Q: What does PET-OMAD-S (machine-learned potential) give for Au2CuIn (#123)?
A: The cell volume V (Z = 1) is 66.77 Å³.

Task: estimate the DFT-PBEsol result for Hf3TiCN3 (Pm-3m).
Answer: cell volume 89.22 Å³, number of formula units Z 1 and volume per atom 11.15 Å³

Q: What does DFT-PBEsol give for Mn6GeGa (#38)?
A: The volume of the unit cell (Z = 2) is 185.6 Å³ and the volume per atom is 11.60 Å³.

Q: What does DFT-r2SCAN give for KSc2F7 (#65)?
A: The unit cell volume is 255.8 Å³ and the number of formula units Z is 2.